Simulation summary

## Mg2ZnIn intermetallic (P4/mmm, No. 123)
DFT-r2SCAN results
volume-normalized absorption cross section of a small nanosphere in water (400–700 nm): 7.1 μm²/μm³
volume-normalized absorption cross section of a small nanosphere in water (700–1350 nm): 1.4 μm²/μm³

## Ag3MoBr2Cl6 (C2/m, No. 12)
DFT-HSE06 results
theoretical E_g^dir: 0.08 eV

## mercury cadmium zinc selenide (HgCd2Zn2Se5) (I-4m2, No. 119)
DFT-r2SCAN results
κ_ph,a (300 K, r2SCAN BTE): 1.51 W/m·K
b-axis lattice thermal conductivity at 300 K from the Boltzmann transport equation with r2SCAN: 1.51 W/m·K
c-axis lattice thermal conductivity at 300 K from the Boltzmann transport equation with r2SCAN: 0.53 W/m·K
phonon mean-free-path at a normalised accumulated thermal conductivity of 0.5 at 300 K (Peierls–Boltzmann equation, r²SCAN): 7.9 nm
direction-averaged phonon thermal conductivity of the isotopically pure crystal at 300 K from the Boltzmann transport equation with r2SCAN: 1.21 W/m·K
proportion of heat-carrying phonon scattering due to four-phonon interactions in an r2SCAN BTE calculation at 300 K: 30.0 %

## Ta4AlC3 (P63/mmc)
DFT-r2SCAN results
CIELAB lightness L*: 75
a* coordinate in CIELAB color space: 5
CIELAB yellow-blue coordinate b*: 7
C*_ab: 8

## NH4Ho(SO4)2·H2O (P2_1/c, No. 14)
DFT-r2SCAN results
remark: 4f levels left out
energy above the convex hull: 0.0 meV per atom
ρ: 3.46 g cm⁻³

## ScGe (Cmcm)
linear response in r2SCAN results
electron-phonon coupling constant: 0.27

## HfSiO4 (F-43m), -2.4% uniaxial strain along [110]
DFT-r2SCAN results
ρ: 3.281 g cm⁻³
average nearest-neighbor distance: 1.667 Å
d_min(Hf–first shell): 1.921 Å
distance from Hf to its farthest first-shell neighbor: 1.934 Å
average transverse strain: 0.939 %
measured: unstrained HfSiO4 (hafnon, zircon type, I41/amd): density = 7 g/cm³

## P-4m2 AlInAs2(001) [zincblende (100)] on P4/nmm LaSF(001)
r2SCAN+rVV10 results
work of interfacial separation: 0.929 J m-2
shortest interatomic distance across the interface: 2.80 Å
interface dipole potential step ΔV: -0.0395 eV

## Ni(NH3)2C2O4 (C2/m, No. 12)
r2SCAN+rVV10 results
shear modulus μ: 10 GPa
Young's modulus E: 27 GPa

## YMg4Ni intermetallic (Pmma, No. 51)
DFT-r2SCAN results
reflectivity for light of wavelength 450 nm: 63 %
reflectivity for light of wavelength 550 nm: 67 %
reflectivity for light of wavelength 633 nm: 66 %
reflectivity for light of wavelength 650 nm: 66 %

## Tl2ZrI2Br4 (C2/m, No. 12)
r2SCAN+rVV10 results
Bader volume averaged over Tl sites: 32.7 Å3
Bader volume averaged over Zr sites: 13.0 Å3
Bader volume averaged over I sites: 44.1 Å3
Bader volume averaged over Br sites: 35.8 Å3

## Ba2Sr3Pd intermetallic (Immm, No. 71), (001) plane strained biaxially by -0.8%
PET-OMAD-S (machine-learned potential) results
min. optical phonon freq. at Γ (imag. as negative): 28.11 cm-1